First-principles data

formula  space group  method  result
CaSc2In2  P4/mbm  DFT (r2SCAN)  enthalpy of formation -0.42 eV per atom
In2HfI4Br2  C2/m  r2SCAN+rVV10  mean atomic volume 36.3 Å^3/atom